DFT results

Crystal & Symmetry & Theory & Volume of the conventional unit cell [Å³] & Number of formula units Z \\
\hline
tetragonal SnSi$_{5}$ & I$\bar{4}$m2, tetragonal & LAK & 273.3 & 2 \\
orthorhombic Gd$_{5}$Y$_{3}$O$_{12}$ & I2$_{1}$2$_{1}$2$_{1}$, orthorhombic & r2SCAN & 1235 & 4 \\